{"compound": "Cs2NiO3", "space_group": "Cmcm", "method": "DFT (r2SCAN)", "total magnetic moment per atom [μ_B/atom]": 0.00}
{"compound": "LaTi2Co2", "space_group": "I4/mmm", "method": "DFT (r2SCAN)", "total magnetic moment per atom [μ_B/atom]": 0.00}
{"compound": "SmTh3Pt12", "space_group": "P4/mmm", "method": "DFT (r2SCAN)", "remark": "4f moments left out", "total magnetic moment per atom [μ_B/atom]": 0.00}
{"compound": "SrMnSnBr6", "space_group": "P-31c", "method": "r2SCAN+U+rVV10", "total magnetic moment per atom [μ_B/atom]": 0.00}
{"compound": "Ba2BiFeS5", "space_group": "Pnma", "method": "B3LYP", "remark": "in its own antiferromagnetic order", "total magnetic moment per atom [μ_B/atom]": 0.00}
{"compound": "ordered Rb1.5Li0.5ZnMo2O8", "space_group": "I-42d", "method": "DFT (r2SCAN)", "total magnetic moment per atom [μ_B/atom]": 0.00}
{"compound": "FeGeSbO6", "space_group": "P-31c", "method": "r2SCAN+U", "total magnetic moment per atom [μ_B/atom]": 0.00}
{"compound": "IrIn20Sb19", "space_group": "I-4", "method": "r2SCAN+rVV10", "total magnetic moment per atom [μ_B/atom]": 0.00}